First-principles data

formula	symmetry	system	functional	cleavage energy E_cl [J m⁻²]
ZrS2Br2	C2/m	isolated sheet, 1-layer-thick film	SevenNet-0+D3(BJ) (machine-learned potential)	0.3
ZrOTe	P4/nmm	isolated sheet, 2 ML	SevenNet-0+D3(BJ) (machine-learned potential)	0.7
ZrSe2 (zirconium(IV) selenide)	P-6m2	isolated sheet, 3 ML	r2SCAN+D3(BJ)	0.7
WSnS4	Pmmn	isolated sheet, 3 ML	r2SCAN+rVV10+SOC	0.4
TaSn2PtSe8	Pm	isolated sheet, 2 ML	rVV10	0.4
CaMgP2Se6	R3	isolated sheet, 2 ML	HSE06+D3	0.2
PtSSe	Cm	isolated sheet, 1-layer-thick film	rVV10	0.5
BiSF	Pnma	isolated sheet, 1-layer-thick film	rVV10	0.8
BiRhBr6	C2	isolated sheet, 3 ML	rVV10	0.3
Sn2ZnO3	Pmn21	sheet, 2 layers	MACE-MPA-0+D3(BJ) (machine-learned potential)	0.4
TeP2O6F2	P-3	isolated sheet, 2 ML	HSE06+D3	0.2
SnGeSe2	P21/m	sheet, 2 layers	r2SCAN+rVV10	0.5
Al2Se3	P3m1	sheet, 1 layer	DFT (LDA)	0.2
CaSn2S5	Pmmn	sheet, 1 layer	r2SCAN+rVV10	0.2